## monoclinic Co2La2NiRh in C2/m
r2SCAN meta-GGA results
remark: doubtful: it relaxed to a cell whose proportions differ from the given one's by over 8%
cell volume V (12 atoms): 208.1 Å³

## KV2O4(IO3)3 in Ima2
PBE0 results
unit cell volume (76 atoms): 1179 Å³
volume per atom: 15.51 Å³

## Ta in Fm-3m
DFT (PBEsol) results
volume of the conventional unit cell (4 atoms): 72.87 Å³

## trigonal Be5Fe in P-3m1
r2SCAN meta-GGA results
volume of the unit cell (Z = 2): 101.3 Å³